DFT results

r²SCAN + SOC gives holes in ScSb3Te6 (R-3m, rhombohedral) (remark: The undoped crystal's own electrons and holes change the coefficient by 10 μV/K or more up to 10¹⁸ per cm³ at 600 K and up to 10¹⁹ at 900 K, and the second set's often at heavier doping and lower temperature too. Those values, of which some even have their sign reversed, hang on the gap, and on giving electrons and holes the same relaxation time. r2SCAN usually makes a gap too narrow. HSE06 gives these bands a gap of 0.87 eV) a highest power factor over relaxation time (300 K) of 18 ×10¹⁰ W/(m K² s), a highest power factor over relaxation time (600 K) of 29 ×10¹⁰ W/(m K² s) and a highest power factor over relaxation time (900 K) of 34 ×10¹⁰ W/(m K² s).
r²SCAN + SOC gives holes in SrCaMgAs2 (Cmc21, orthorhombic) a highest power factor over relaxation time (with a coefficient of at least 100 microvolt per K, 600 K) of 9.5 ×10¹⁰ W/(m K² s).
r²SCAN + SOC predicts that holes in CdZnO2 (Pna21, orthorhombic) (remark: The undoped crystal's own electrons and holes change the coefficient by 10 μV/K or more up to 10¹⁹ per cm³ at 600 K and up to 10²⁰ at 900 K, and the second set's often at heavier doping and lower temperature too. Those values, of which some even have their sign reversed, hang on the gap, and on giving electrons and holes the same relaxation time. r2SCAN usually makes a gap too narrow. HSE06 gives these bands a gap of 1.59 eV) has a highest power factor over relaxation time (with a coefficient of at least 100 microvolt per K, 300 K) of 12 ×10¹⁰ W/(m K² s).
r²SCAN + SOC gives electron carriers in cryolite-type Na3GaF6 a highest power factor over relaxation time (300 K) of 3.2 ×10¹⁰ W/(m K² s), a highest power factor over relaxation time (600 K) of 8.8 ×10¹⁰ W/(m K² s) and a highest power factor over relaxation time (900 K) of 16 ×10¹⁰ W/(m K² s).
HSE06 + SOC predicts that holes in Tl3SbS4 (P-1, triclinic) has a highest power factor over relaxation time (300 K) of 11 ×10¹⁰ W/(m K² s), a highest power factor over relaxation time (600 K) of 20 ×10¹⁰ W/(m K² s) and a highest power factor over relaxation time (900 K) of 26 ×10¹⁰ W/(m K² s).